K4Ho3BiTe8 in R-3m, No. 166 by r2SCAN+rVV10 shifted to the HSE06 gap (remark: 4f levels left out) -> calculated onset above band gap 0.08 eV, onset of direct absorption at 10 per μm 2.81 eV, direct absorption at 589 nm 0.00 per μm, efficiency of an ideal solar cell 0.5 μm thick by direct absorption 13.6 %
CaPdAuSi2 in I-4m2, No. 119 by DFT (r2SCAN) -> calculated band gap with spin-orbit coupling 0.00 eV